Calculations on Cd₄SSeTe₂ (space group I4̄2m) with r²SCAN+rVV10 and r²SCAN yield a stiffness matrix element C11 of 61.5 GPa, a stiffness matrix element C12 of 44.8 GPa, a stiffness matrix element C13 of 44.1 GPa, a stiffness matrix element C33 of 58.9 GPa, a stiffness matrix element C44 of 19.3 GPa and a stiffness matrix element C66 of 21.5 GPa.

With DFT (r2SCAN), we obtain for Fe₄P₄V₅ (space group I4/m) a stiffness matrix element C16 of -7.9 GPa.

With DFT (r2SCAN), we obtain for C₃N₃P₂Ti₈ (space group P3̄m1) a stiffness matrix element C11 of 421 GPa, a stiffness matrix element C12 of 123 GPa, a stiffness matrix element C13 of 145 GPa, a stiffness matrix element C33 of 449 GPa, a stiffness matrix element C44 of 194 GPa and a stiffness matrix element C14 of -2.0 GPa.

Calculations on Ba4AsP2 (space group I-42d) with r²SCAN+rVV10 yield a stiffness matrix element C11 of 65.4 GPa, a stiffness matrix element C12 of 20.5 GPa, a stiffness matrix element C13 of 22.2 GPa, a stiffness matrix element C33 of 67.9 GPa, a stiffness matrix element C44 of 12.1 GPa and a stiffness matrix element C66 of 9.0 GPa.